Computed values

r2SCAN predicts that Y3PdPt2In3(10-10) [P-62m] (top layer half a layer of In, then Pt and, on the other side, top layer half a layer of In, then YPdIn) has a mean surface energy of 1.37 J/m² and a mean tensile surface stress averaged over directions of 0.8 N/m. r2SCAN gives the (0001) surface of Sr2CuZnO2Se2 [P3m1] (ending in Sr over O and, on the other side, ending in Se over Zn) a mean surface energy of 0.81 J/m² and a mean tensile surface stress averaged over directions of -0.2 N/m. r2SCAN gives Sr5Sn3(112) [I4/mcm] (top layer 2 Sr, then Sr and, on the other side, top layer Sr, then 2 Sr) a mean surface energy of 0.60 J/m² and a mean tensile surface stress averaged over directions of 0.6 N/m. r2SCAN predicts that the (11-21) surface of ErIrSn [P-62m] (ending in IrSn over Er and, on the other side, ending in 2 Ir over 2 Er) has a mean surface energy of 1.28 J/m² and a mean tensile surface stress averaged over directions of 1.7 N/m. r2SCAN gives Ba7Al10(10-11) [R-3m] (top layer Al, then Al, Ba and 2 Al and, on the other side, top layer Ba, then Al) a mean surface energy of 0.68 J/m² and a mean tensile surface stress averaged over directions of 0.6 N/m. r2SCAN gives the (110) surface of Ni8Ge [I4/mmm] (ending in 3 Ni over 3 Ni and, on the other side, ending in Ni2Ge over 3 Ni) a mean surface energy of 2.18 J/m² and a mean tensile surface stress averaged over directions of 2.7 N/m. r2SCAN gives a (10-11) slab of scandium trialuminide (ScAl3) [P6_3/mmc] (top layer Al, then Sc and, on the other side, top layer 2 Al, then ScAl3) a mean surface energy of 1.38 J/m² and a mean tensile surface stress averaged over directions of 1.7 N/m. r2SCAN gives LaPdIn(0001) [P-62m] (top layer Pd2In3, then La3Pd and, on the other side, top layer La3Pd, then Pd2In3) a mean surface energy of 1.20 J/m² and a mean tensile surface stress averaged over directions of 0.7 N/m. r2SCAN gives Ti6Pt7Al16(110) [Fm-3m] (top layer Ti2Al2, then 2 Al and, on the other side, top layer Ti2Pt3Al8, then Ti2Al2) a mean surface energy of 1.72 J/m² and a mean tensile surface stress averaged over directions of 2.9 N/m. r2SCAN predicts that LaMg3Rh(010) [P2_1/m] (top layer 2 Mg, then LaMgRh and, on the other side, top layer LaMgRh, then 2 Mg) has a mean surface energy of 0.89 J/m² and a mean tensile surface stress averaged over directions of 0.5 N/m. r2SCAN gives NdAgPb(10-12) [P6_3mc] (top layer Ag, then Pb and 2 Nd and, on the other side, top layer Pb, then Ag and 2 Nd) a mean surface energy of 0.96 J/m² and a mean tensile surface stress averaged over directions of 0.8 N/m. r2SCAN+rVV10 gives ordered CuIn0.5Ga0.5Te2(101) [I-42m] (top layer In, then Te and, on the other side, top layer Te, then Cu) a mean surface energy of 0.68 J/m² and a mean tensile surface stress averaged over directions of 1.0 N/m.